Rb2Ca(CO3)2 (R-3m, no. 166) / DFT-r2SCAN / mean electron effective mass: 0.87 electron masses
Th6CoTl2 (P-62m) / DFT-r2SCAN / interband ε2 (0.5 eV): 123 / interband ε2 (0.75 eV): 77 / interband ε2 (1 eV): 54 / interband ε2 (1.25 eV): 50 / interband ε2 (1.5 eV): 42 / interband ε2 (2 eV): 27
Sr2ScInSe5 (Cmc21, no. 36) / r²SCAN+rVV10 / bulk modulus: 45 GPa
C8H16N6NiO4 (P21/c, no. 14) / r²SCAN+rVV10 shifted to the HSE06 gap / refractive index at long wavelengths: 1.65 / electronic permittivity: 2.72 / refractive index at 589 nm: 1.67 / birefringence at long wavelengths: 0.121 / birefringence at 589 nm: 0.126 / Abbe number: 48
Ga2SiS (I-42d, no. 122), substitutional N impurity at the S site / r²SCAN with HSE06 band edges / transition level above valence band (0/-1): 0.04 eV / transition level below conduction band (0/-1): 2.07 eV
Zn3Ga2 (R-3m, no. 166) / DFT-r2SCAN / colour CIELAB (L*): 96 / colour CIELAB (a*): 0.00 / colour CIELAB (b*): 0.00 / colour CIELAB (C*): 0.00
Y2Cu2Al3 (C2/m, no. 12) / DFT-r2SCAN / colour CIELAB (L*): 79 / colour CIELAB (a*): 1 / colour CIELAB (b*): 3 / colour CIELAB (C*): 3
CsAlTe2 (I-42d, no. 122), substitutional Be impurity at the Al site / r²SCAN+rVV10, against HSE06's band edges / defect's acceptor level, above the valence-band top: 0.65 eV / defect's deepest level, from the nearer band edge: 0.65 eV
Sr6Cu2O9 (P4/mnc, no. 128) / r²SCAN+U / net magnetic moment: 0.00 μB per atom
La4Sn5Si2 (P2/m, no. 10) / DFT-r2SCAN / nearest neighbours (Si–Si): 2.38 Å / nearest neighbours (Sn–Si): 2.71 Å / nearest neighbours (Sn–Sn): 2.99 Å / nearest neighbours (La–Si): 3.28 Å
ReB2-type RuB2 (P63/mmc) / DFT-r2SCAN / density of states within about 0.2 eV of the Fermi level: 0.342 states/eV per atom / Drude plasma energy (mean over directions): 3.669 eV / Drude plasma energy (in the basal plane): 2.099 eV / Drude plasma energy (along c): 5.619 eV / resistivity times mean free path, ρλ (mean over directions): 15.72 10⁻¹⁶ Ω m² / resistivity times mean free path, ρλ (in the basal plane): 34.52 10⁻¹⁶ Ω m²
Ga2AlTe3 (C2/m, no. 12) / r²SCAN+rVV10 / field gradient Vzz (Al): -2.33 ×10²¹ V/m² / field gradient's asymmetry (Al): 0.12 / quadrupole coupling size (Al): 8.25 MHz / highest NQR line (Al): 2.47 MHz